We ran LDA on SnAg<sub>2</sub>Rb<sub>2</sub>Se<sub>4</sub> [C222] and found that its hole effective mass m<sub>h</sub>* harmonically averaged over directions is 0.405 m_e.

When Mg5SeS4 [I4/mmm] is calculated with G0W0 with spin-orbit coupling, the theoretical electronic band gap is 4.39 eV.

When Pnma NdBO3(101) on Fm-3m CaO(100) is calculated with r2SCAN+rVV10, the work of separation per unit area is 0.946 J m-2, the shortest interatomic distance across the interface is 2.30 angstrom and the interface dipole is 0.299 eV.

When RuCoAgF<sub>6</sub> [P-31c] is calculated with r2SCAN+U, the effective mass of electrons is 17.00 m_e.

When In<sub>2</sub>TlKCl<sub>4</sub> [P2/m] is calculated with r2SCAN+rVV10, the theoretical electronic band gap is 2.05 eV.

When ZrGe<sub>3</sub> [Cmcm] is calculated with r²SCAN, the Zr 4d partial density of states at the Fermi level per eV per Zr atom is 0.38, the Ge 4s partial density of states at the Fermi level per eV per Ge atom is 0.038 and the Ge 4p partial density of states at the Fermi level per eV per Ge atom is 0.14.

We ran r²SCAN on Sr2IrPtSn4 [Amm2] (remark: metallic, and in good metals electrons carry most of the heat) and found that its ratio of bulk to shear moduli (K/G) is 2.12, its longitudinal elastic wave velocity (v<sub>l</sub>) is 3.48 km/s, its speed of sound (transverse waves) is 1.87 km/s, its Debye sound velocity v<sub>D</sub> is 2.09 km/s, its Debye temperature is 214 K and its minimum lattice thermal conductivity is 0.47 W/(m K).

When CaSr<sub>3</sub>Se<sub>4</sub> [Cmmm] is calculated with r2SCAN+rVV10 (remark: without LO-TO splitting), the top zone-centre optical mode is 204 1/cm.

We ran LDA on Pd<sub>2</sub>Nb [Immm] and found that its average volume per atom is 14.9 Å³/atom.

We ran PBE+D3 on CeCoIn<sub>5</sub> [P4/mmm] and found that its formation energy from the elements is -0.27 eV/atom.

When BaIrSi2 [R-3m] is calculated with r²SCAN, the imaginary part of the interband dielectric function at 3 eV is 6.0 and the imaginary part of the interband dielectric function at 5 eV is 6.0.

When AlScF<sub>6</sub> [Fm-3m] is calculated with HSE, the theoretical direct band gap is 9.198 eV.

When Cu<sub>2</sub>BaSi<sub>2</sub> [Cmcm] is calculated with r²SCAN, the 11 component of the elastic stiffness tensor in Voigt notation is 124 GPa, the 12 component of the elastic stiffness tensor in Voigt notation is 49.8 GPa, the 13 component of the elastic stiffness tensor in Voigt notation is 22.4 GPa, the 22 component of the elastic stiffness tensor in Voigt notation is 97.2 GPa, the 23 component of the elastic stiffness tensor in Voigt notation is 47.9 GPa and the 33 component of the elastic stiffness tensor in Voigt notation is 80.0 GPa.

When orthorhombic Ag2SO4 [Fddd] is calculated with r²SCAN, the ν of the strongest IR band is 1039 1/cm, the integrated IR intensity (strongest peak) is 1081 km/mol, the sum of IR intensities is 3695 km/mol and the highest infrared-active longitudinal optical mode frequency is 1122 1/cm.

When Al<sub>2</sub>NiHf [P4/mmm] is calculated with r²SCAN, the average volume per atom is 15.0 Å³/atom.

When AlInN<sub>2</sub> [Pna2<sub>1</sub>] is calculated with r²SCAN, the number of electrons in occupied 5s states per In atom is 0.7, the occupied In 5s band centre relative to the VBM is -5.22 eV, the number of electrons in occupied 5p states per In atom is 1.0, the occupied In 5p band centre relative to the VBM is -2.61 eV, the number of electrons in occupied 3p states per Al atom is 0.9 and the occupied Al 3p band centre relative to the VBM is -3.24 eV.